Calculations on RbKPdTeO<sub>5</sub> (P2<sub>1</sub>/m) with r2SCAN yield a volume of the unit cell (18 atoms) of 270.7 Å³ and a volume per atom of 15.04 Å³. Calculations on monoclinic Cu<sub>2</sub>SiS<sub>3</sub> with PBE0 yield a volume of the unit cell (Z = 4) of 426.8 Å³ and a volume per atom of 17.78 Å³.